DFT results

We ran DFT (r2SCAN) on Al3GaTe6 [P1] and found that its longitudinal speed of sound in a polycrystal is 3.208 km/s, its transverse speed of sound in a polycrystal is 1.896 km/s and its elastic Debye temperature is 195.7 K.
When cubic perovskite BaSiO₃ is calculated with MACE-MPA-0 (machine-learned potential), the longitudinal speed of sound in a polycrystal is 7.101 km/s, the transverse speed of sound in a polycrystal is 4.021 km/s and the elastic Debye temperature is 592.2 K.
We ran MACE-MPA-0 (machine-learned potential) on magnesium scandium oxide (Mg₂Sc₆O) [Fm3̄m] and found that its longitudinal speed of sound in a polycrystal is 6.215 km/s, its transverse speed of sound in a polycrystal is 3.279 km/s and its elastic Debye temperature is 394.9 K.
When intermetallic RuIrGa₂ [Fm3̄m] is calculated with PET-OMAD-S (machine-learned potential), the longitudinal speed of sound in a polycrystal is 5.052 km/s, the transverse speed of sound in a polycrystal is 2.643 km/s and the elastic Debye temperature is 369.7 K.
We ran DFT (LDA) on ordered In₀.₂₅Ga₀.₂₅Al₀.₅P₀.₅Sb₀.₅ [Pm] and found that its longitudinal speed of sound in a polycrystal is 4.991 km/s, its transverse speed of sound in a polycrystal is 2.783 km/s and its elastic Debye temperature is 315.5 K.
When intermetallic Sr₂MgAl₂In [Cm] is calculated with DFT-PBEsol, the longitudinal speed of sound in a polycrystal is 4.446 km/s, the transverse speed of sound in a polycrystal is 2.630 km/s and the elastic Debye temperature is 289.0 K.
When intermetallic Ag₇Cd [Fm3̄m] (lattice parameters set to Ag₇In values) is calculated with SevenNet-0 (machine-learned potential), the longitudinal speed of sound in a polycrystal is 3.252 km/s, the transverse speed of sound in a polycrystal is 1.231 km/s and the elastic Debye temperature is 157.0 K.
We ran DFT-PBEsol on SiGe [P-6m2] and found that its longitudinal speed of sound in a polycrystal is 6.298 km/s, its transverse speed of sound in a polycrystal is 3.778 km/s and its elastic Debye temperature is 449.4 K.
When NaRa2O6Cl [Fm-3m] is calculated with PET-MAD-S 1.6 (machine-learned potential), the longitudinal speed of sound in a polycrystal is 4.577 km/s, the transverse speed of sound in a polycrystal is 2.691 km/s and the elastic Debye temperature is 373.8 K.
We ran MACE-MPA-0 (machine-learned potential) on rhodium cobalt phosphide (RhCoP) [F4̄3m] and found that its longitudinal speed of sound in a polycrystal is 6.359 km/s, its transverse speed of sound in a polycrystal is 3.176 km/s and its elastic Debye temperature is 454.0 K.
When Mg₅ZnTeS₂Se₃ [P1] is calculated with DFT-PBEsol, the longitudinal speed of sound in a polycrystal is 4.601 km/s, the transverse speed of sound in a polycrystal is 2.187 km/s and the elastic Debye temperature is 249.8 K.
We ran DFT-PBEsol on sodium silver tantalum nitride (NaAgTa₂N₄) [I4̄] and found that its longitudinal speed of sound in a polycrystal is 4.342 km/s, its transverse speed of sound in a polycrystal is 2.139 km/s and its elastic Debye temperature is 291.1 K.
When intermetallic NbPtAl [F4̄3m] is calculated with DFT-PBEsol, the longitudinal speed of sound in a polycrystal is 5.426 km/s, the transverse speed of sound in a polycrystal is 2.847 km/s and the elastic Debye temperature is 361.0 K.
When intermetallic LiZrIrSn [F4̄3m] is calculated with PET-OMAD-S (machine-learned potential), the longitudinal speed of sound in a polycrystal is 4.639 km/s, the transverse speed of sound in a polycrystal is 2.449 km/s and the elastic Debye temperature is 319.8 K.